DFT results

La3Sn (Pm-3m)
functional: r2SCAN meta-GGA
volume of the unit cell (Z = 1): 128.6 Å³

Nb2Tl (I4/mmm)
functional: SevenNet-0 (machine-learned potential)
volume of the unit cell: 121.8 Å³
number of atoms in the cell: 6

KAsSe2 (Cc)
functional: DFT-LDA
volume of the unit cell: 892.2 Å³
number of atoms in the cell: 32

BeMg3SeTe3 (Cm)
functional: DFT (PBEsol)
volume of the unit cell (Z = 2): 454.9 Å³
volume per atom: 28.43 Å³

Sn5Pb3Si2 (Imm2)
functional: r2SCAN meta-GGA
volume of the unit cell (20 atoms): 673.4 Å³

Sr2BiBr (R-3m)
functional: HISS
volume of the unit cell (hexagonal axes, 12 atoms): 456.7 Å³

V5Se4 (I4/m)
functional: HSE06 hybrid DFT
volume of the unit cell (Z = 2): 277.4 Å³

FeCo2BSn (P4/mmm)
functional: DFT-LDA
remark: doubtful
volume of the unit cell (Z = 1): 54.24 Å³

wurtzite HgSe
functional: SCAN
volume of the unit cell: 116.7 Å³
number of formula units Z: 2

Ag3P2S8 (P-3m1)
functional: r2SCAN+rVV10
volume of the unit cell (13 atoms): 319.8 Å³

WSnS4 (P-6m2)
functional: r2SCAN+rVV10
volume of the unit cell (Z = 1): 120.8 Å³

Cu2CrSiSe4 (I-42m)
functional: r2SCAN meta-GGA
volume of the unit cell (16 atoms): 344.2 Å³

Ca4Mg2Sb3As (Cm)
functional: WC
volume of the unit cell: 569.3 Å³
number of atoms in the cell: 20

Sn3GeO8 (P2)
functional: DFT (PBEsol)
volume of the unit cell: 135.1 Å³
number of formula units Z: 1

Ge3Si (P-4m2)
functional: SevenNet-0 (machine-learned potential)
volume of the unit cell: 90.73 Å³
number of atoms in the cell: 4
volume per atom: 22.68 Å³

Hf4S7Se (Pm)
functional: PBE+D3(BJ)
volume of the unit cell: 266.3 Å³
number of atoms in the cell: 12